First-principles data

compound	symmetry	case	measured	functional	remark	result
Ba2LaSnS5	Cmc21	electrons	-	r2SCAN + spin-orbit coupling	The undoped crystal's own electrons and holes change the coefficient by 10 μV/K or more up to 10²¹ per cm³ at 300 K, up to 10²¹ at 600 K and up to 10²¹ at 900 K, and the second set's often at heavier doping and lower temperature too. Those values, of which some even have their sign reversed, hang on the overlap, and on giving electrons and holes the same relaxation time. r2SCAN can close a real gap. HSE06 gives these bands no gap	S (900 K, doping 1e+18 cm⁻³) 6 μV/K; S (900 K, doping 1e+19 cm⁻³) 6 μV/K; S (900 K, doping 1e+20 cm⁻³) 7 μV/K; S (900 K, doping 1e+21 cm⁻³) 15 μV/K
(01$\bar{1}$2)-oriented Y$_2$Rh$_3$Pt surface	R$\bar{3}$m, no. 166	terminated by Y over RhPt	-	DFT (r2SCAN)	-	WF 3.03 eV
Ti6SnN	R-3m	-	-	DFT (r2SCAN)	-	2p-projected electron count per N site in the occupied bands 4.2; centre of gravity of the occupied N 2p states with respect to the Fermi energy -5.66 eV
GeBiO$_2$I	I4mm, no. 107	-	-	rMGGAC	-	electron band mass 0.38 m0
Zr$_2$PtPdAl$_2$	P$\bar{6}$m2, no. 187	on the lattice of Zr2PtPdGa2	-	DFT (PBEsol)	-	density of states N(E) averaged over approximately E$_F$ ± 0.2 eV 0.610 states/eV per atom; ħω_p (directional average) 5.133 eV; ħω_p,ab 3.517 eV; ω$_p$ ∥ c 7.370 eV; ρ × λ (directional average) 10.09 10⁻¹⁶ Ω m²; product of resistivity and electron mean free path in the ab plane 20.59 10⁻¹⁶ Ω m²
InF3	R-3c	-	formation enthalpy = -1189 kJ/mol	revPBE	-	formation enthalpy -2.40 eV/atom
Ni$_2$Sc$_2$O$_7$	Fd$\bar{3}$m, no. 227	at 300 K	-	r2SCAN+U	-	phonon frequency at which cumulative κ$_{lat}$ reaches 50% of the total 87 cm^-1; phonon frequency at which cumulative κ$_{lat}$ reaches 90% of the total 245 cm^-1
YbH$_4$P$_2$	I4$_1$/amd, no. 141	-	-	DFT (r2SCAN)	4f levels left out	computed band gap E$_g$ 2.24 eV
LiBi(CO$_3$)$_2$	R$\bar{3}$, no. 148	-	-	DFT (r2SCAN)	-	formation enthalpy -1.61 eV/atom
ZrNbIr6	P4/mmm	-	-	DFT (r2SCAN)	-	cell volume per atom 15.1 Å³/atom
Ba$_2$Cu$_2$O$_5$	Pna2$_1$, no. 33	-	-	hybrid DFT (HSE06)	-	computed band gap E$_g$ 2.55 eV
OsClF3	P-1	-	-	r2SCAN+rVV10	-	energy above the convex hull 29 meV per atom; cohesive energy per atom 4.07 eV/atom; volumetric mass density 5.70 g/cc; E$_{form}$ (SOC) -1.560 eV/atom
YAm$_2$O$_6$	Immm, no. 71	-	-	DFT (r2SCAN)	-	cell volume per atom 12.7 Å³/atom
La$_2$CuSbS$_5$	Ima2, no. 46	hole transport	-	HSE06 + spin-orbit coupling	-	S (600 K, doping 1e+18 cm⁻³) 736 μV/K; S (600 K, doping 1e+19 cm⁻³) 538 μV/K; S (600 K, doping 1e+20 cm⁻³) 343 μV/K; S (600 K, doping 1e+21 cm⁻³) 164 μV/K
Zn$_4$Ti$_3$O$_{10}$	C2/c, no. 15	-	-	hybrid DFT (HSE06)	-	cell volume per atom 11.0 Å³/atom
luzonite-type In$_{0.25}$Ga$_{0.75}$As	-	point defect Si$_{\mathrm{Ga}}$, in the growth that favours it most	-	r2SCAN+rVV10 with HSE06 band edges	further charges may be stable	ΔH$_f$ (E$_F$ = E$_{VBM}$ + E$_g$/2) 0.23 eV